Simulation summary

Formula; Symmetry; Method; Resistivity–mean free path product along the worst axis [×10⁻¹⁶ Ω m²]
Y3RhPt2AlSn2; Amm2; r2SCAN meta-GGA; 33.4